First-principles data

Mg₇Hg₈SnSi₁₆As₃₂ (I4̄); HSEsol; cell volume: 2985 Å³; number of atoms in the cell: 128
Ti₂VPtN (Cmmm); MACE-MPA-0 (machine-learned potential); conventional cell volume: 131.4 Å³; number of atoms in the cell: 10
1T-PtSe₂ (P3̄m1); rVV10; cell volume (3 atoms): 65.32 Å³; volume per atom: 21.77 Å³
TaCu₃Po₃Se (Pma2); r2SCAN; cell volume (16 atoms): 428.8 Å³; volume per atom: 26.80 Å³
HfSe₂ (P2₁/c); PET-OMAD-S (machine-learned potential); conventional cell volume (12 atoms): 265.5 Å³; volume per atom: 22.13 Å³
Co₂Ag₂Ni (I4mm); PET-OMat-S (machine-learned potential); cell volume: 135.9 Å³; number of atoms in the cell: 10; volume per atom: 13.59 Å³
PdAl₂ (Fm3̄m); EAM (force field); cell volume V (Z = 4): 221.5 Å³
vacancy-ordered double perovskite Cs2TeBr6 (Fm-3m); LDA; unit cell volume (Z = 4): 1177 Å³
ScIn₅S₄ (P2/m); r2SCAN+rVV10; cell volume (80 atoms): 2049 Å³
Ta₅NbC₆ (P6̄); PBE; unit cell volume: 147.0 Å³; number of atoms in the cell: 12
BaNiRuP2 (I-4m2); r2SCAN; unit-cell volume: 190.7 Å³; number of formula units Z: 2
Pd₃Cu₂Zn (P3̄m1); r2SCAN; cell volume: 80.46 Å³; number of formula units Z: 1; volume per atom: 13.41 Å³
Fe₂ZrGa₂ (I4/mmm); PET-OMat-S (machine-learned potential); volume of the conventional unit cell: 154.2 Å³; number of atoms in the cell: 10
siderite (FeCO3) (R-3c); BLYP; cell volume (hexagonal axes, Z = 6): 309.3 Å³
In8P7As (Fmm2); GFN1-xTB (tight binding); unit cell volume: 1714 Å³; number of formula units Z: 4
KCu₃S₂ (C2/m); r2SCANh; conventional cell volume: 428.6 Å³; number of formula units Z: 4; volume per atom: 17.86 Å³
orthorhombic PdSe₂ (Pbca); PBE; unit cell volume: 298.4 Å³; number of atoms in the cell: 12
CrO (P4₂/mmc); r2SCAN; cell volume V: 46.08 Å³; number of formula units Z: 2
Sr2YN2 (P-3m1); r2SCAN+rVV10; unit cell volume (5 atoms): 111.1 Å³
rutile-type IrO₂; r2SCAN; volume of the conventional unit cell (6 atoms): 63.66 Å³
KMo2AgC2 (P-6m2); PET-OMat-S (machine-learned potential); conventional cell volume: 93.19 Å³; number of formula units Z: 1
NpBi₃ (I4/mmm); r2SCAN; unit cell volume (Z = 2): 243.4 Å³; volume per atom: 30.43 Å³
CoBiS (Pmn21); HSE06; unit-cell volume (Z = 2): 108.5 Å³; volume per atom: 18.08 Å³
Sc5Al3N8 (Pmmm); PBEsol; conventional cell volume: 163.5 Å³; number of formula units Z: 1